Computed values

| Crystal | Space group | Functional | ΔHf [eV/atom] |
|---|---|---|---|
| tetragonal intermetallic MoPd9Au2 | P4/mmm | r2SCAN | -0.1 |